Calculated properties

PbBi$_2$TiO$_6$ (space group #146) was studied in DFT (PBEsol), where its conventional cell volume (hexagonal axes, 30 atoms) equals 447.3 Å³ and its volume per atom equals 14.91 Å³.
TiVI$_6$ (space group #162) was studied in PBE+D3(BJ), where its unit cell volume equals 272.0 Å³ and its number of atoms in the cell equals 8.
Within rigid-ion Morse (force field), Zr$_3$SiO$_8$ (space group #215) is found to have a volume of the unit cell of 129.6 Å³ and a number of formula units Z of 1.
Ca$_3$AuAl$_3$Si$_2$ (space group #189) was studied in OFR2, where its volume of the unit cell equals 179.6 Å³ and its number of formula units Z equals 1.
Within r²SCAN+U, LiUCl$_4$ (space group #88) is found to have a conventional cell volume (24 atoms) of 587.0 Å³.
In$_3$Al$_3$P$_4$As$_2$ (space group #156) was studied in HSE06 hybrid DFT, where its unit-cell volume (12 atoms) equals 284.6 Å³.
Mg$_2$Cd$_3$SSe$_4$ (space group #8) was studied in WC, where its unit-cell volume equals 534.0 Å³, its number of formula units Z equals 2 and its volume per atom equals 26.70 Å³.
Pb4S2SeTe (space group R-3m) was studied in r²SCAN+rVV10, where its cell volume (hexagonal axes) equals 689.3 Å³ and its number of formula units Z equals 3.
Within r2SCAN meta-GGA, K3Al2As3 (space group P21/m) is found to have a conventional cell volume (16 atoms) of 446.7 Å³ and a volume per atom of 27.92 Å³.
Si$_4$C$_3$Ge (space group #38) was studied in r2SCAN meta-GGA, where its volume of the unit cell (16 atoms) equals 201.8 Å³.
In$_6$Ga$_2$TeSe$_5$S$_2$ (space group #8) was studied in MACE-MPA-0+D3(BJ) (machine-learned potential), where its unit cell volume equals 919.3 Å³, its number of formula units Z equals 2 and its volume per atom equals 28.73 Å³.
Ba$_4$AsSe$_2$I (space group #10) was studied in DFT (PBEsol), where its unit-cell volume equals 297.3 Å³ and its number of atoms in the cell equals 8.
Within DFT (PBEsol), Ga3NP2 (space group P3m1) is found to have a volume of the conventional unit cell of 205.1 Å³ and a number of atoms in the cell of 12.
tetragonal KN$_3$ was studied in HSEsol, where its conventional cell volume equals 256.9 Å³ and its number of formula units Z equals 4.
Within r2SCAN meta-GGA, LuRu$_2$P$_2$ (space group #139) is found to have a unit-cell volume (10 atoms) of 151.5 Å³.
Al$_3$P$_2$As (space group #156) was studied in DFT (PBE), where its unit cell volume equals 130.7 Å³ and its number of atoms in the cell equals 6.